Calculated properties

| crystal | symmetry | method | remark | result |
|---|---|---|---|---|
| NbWMoO9 | No. 156 | DFT (PBEsol) | doubtful | cell volume (Z = 1) 171.5 Å³; volume per atom 14.30 Å³ |
| HfTa2SiC4 | No. 160 | SevenNet-l3i5 (machine-learned potential) | - | volume of the unit cell (hexagonal axes, Z = 3) 264.6 Å³ |
| SiSn | P-6m2 | PET-MAD-S 1.6 (machine-learned potential) | - | unit cell volume 215.6 Å³; number of formula units Z 4; volume per atom 26.96 Å³ |
| Na2CO3 | P63/mmc | hybrid DFT (HSE06) | - | unit cell volume 148.1 Å³; number of atoms in the cell 12 |